Computed values

At the r2SCAN level, AgSe (#15) shows a shear modulus G of 12.9 GPa, a Young's modulus E of 35.1 GPa, a transverse contraction ratio of 0.36, a mass per unit volume of 6.88 g/cm³, a hydrostatic bulk modulus of 28.8 GPa and a universal anisotropic index of 3.9.
At the r²SCAN+U level, Li2FeV(PO4)2(OH)2 (P-1) shows a size of the H NMR quadrupolar coupling C<sub>Q</sub> of 0.246 MHz, a maximum hydrogen nuclear quadrupole resonance (NQR) frequency of 0.188 MHz, a phosphorus electric field gradient (V<sub>zz</sub>) of -0.92 ×10²¹ V/m² and a η<sub>Q</sub>(P) of 0.24.